{"compound": "Sc2Zr3Al3", "space_group": "Pm", "method": "r2SCAN", "remark": "metallic, and in good metals electrons carry most of the heat", "bulk over shear modulus": 2.13, "longitudinal sound speed [km/s]": 5.68, "transverse sound speed [km/s]": 3.05, "mean sound speed [km/s]": 3.40, "Debye temperature [K]": 370, "minimum lattice thermal conductivity [W/(m K)]": 0.87}
{"compound": "SrSnP", "space_group": "P4/nmm", "method": "HSE06 + SOC", "undoped Seebeck coefficient (a, 300 K) [μV/K]": -2, "undoped Seebeck coefficient (a, 900 K) [μV/K]": -9, "undoped Seebeck coefficient (c, 300 K) [μV/K]": 5, "undoped Seebeck coefficient (c, 600 K) [μV/K]": 9, "undoped Seebeck coefficient (c, 900 K) [μV/K]": 16}
{"compound": "Bi2TeSe6", "space_group": "C2/m", "system": "(40-1)-oriented surface", "method": "r2SCAN+D4", "work function [eV]": 5.17}
{"compound": "Y3Rh4Ge4", "space_group": "Immm", "method": "r2SCAN", "electrons per atom (filled shells, Y 4d)": 1.9, "band centre from the Fermi level (filled shells, Y 4d) [eV]": -2.60, "electrons per atom (filled shells, Rh 4d)": 8.4, "band centre from the Fermi level (filled shells, Rh 4d) [eV]": -2.71, "electrons per atom (filled shells, Ge 4s)": 1.3, "band centre from the Fermi level (filled shells, Ge 4s) [eV]": -9.32}
{"compound": "Tl2(SH)Cl", "space_group": "P21/m", "method": "r2SCAN+rVV10", "energy above hull [meV/atom]": 22, "cohesive energy [eV/atom]": 2.93, "density [g/cm³]": 6.41, "formation energy with spin-orbit coupling [eV/atom]": -0.584}
{"compound": "Mo2W2Cr9", "space_group": "R3m", "method": "r2SCAN-L", "remark": "doubtful: it includes the strain energy of another functional's geometry", "energy of mixing from W4Cr9 and Mo4Cr9 in the R-3m structure [meV/atom]": 0.285}
{"compound": "CsSrBr2Cl", "space_group": "P4/mbm", "method": "r2SCAN+rVV10 shifted to the HSE06 gap", "onset of direct absorption at 1 per μm [eV]": 5.97, "calculated onset above band gap [eV]": 0.09, "onset of direct absorption at 10 per μm [eV]": 6.83, "direct absorption at 589 nm [per μm]": 0.00, "efficiency of an ideal solar cell 0.5 μm thick by direct absorption [%]": 0.0}
{"compound": "Cs2V5O13", "space_group": "I4mm", "method": "r2SCAN+U and HSE06", "largest harvesting figure [GPa]": 1.1}
{"compound": "BaNpO4(OH)·H2O", "space_group": "P-1", "system": "conduction electrons", "method": "r2SCAN + SOC", "remark": "The undoped crystal's own electrons and holes change the coefficient by 10 μV/K or more up to 10¹⁹ per cm³ at 900 K, and the second set's often at heavier doping and lower temperature too. Those values, of which some even have their sign reversed, hang on the gap, and on giving electrons and holes the same relaxation time. r2SCAN usually makes a gap too narrow. HSE06 gives these bands a gap of 3.18 eV; The electrons are so heavy that they may hop rather than move in bands, which the calculation assumes", "Seebeck coefficient at 600 K (doping 1e+18 per cm³) [μV/K]": -803, "Seebeck coefficient at 600 K (doping 1e+19 per cm³) [μV/K]": -606, "Seebeck coefficient at 600 K (doping 1e+20 per cm³) [μV/K]": -408, "Seebeck coefficient at 600 K (doping 1e+21 per cm³) [μV/K]": -206}
{"compound": "cubic NdS(100) grown on monoclinic La2SiO5(010)", "method": "r2SCAN+rVV10", "shortest distance across [Å]": 2.30, "interface dipole [eV]": 0.29}
{"compound": "Ti3NbAl3", "space_group": "P63/m", "method": "r2SCAN", "plasma frequency [eV]": 1.97, "rms Fermi velocity [×10⁵ m/s]": 2.35, "resistivity times mean free path [×10⁻¹⁶ Ω m²]": 31.3, "lowest plasma frequency [eV]": 1.87, "highest plasma frequency [eV]": 2.15, "resistivity times mean free path along best axis [×10⁻¹⁶ Ω m²]": 25.8}
{"compound": "Pd15TiSe32", "space_group": "P1", "method": "r2SCAN", "energy of formation [eV/atom]": -0.34}